DFT results

Q: What does BLYP give for Ti3Ga5 (Pmmm, no. 47)?
A: The V/N is 16.8 Å³/atom.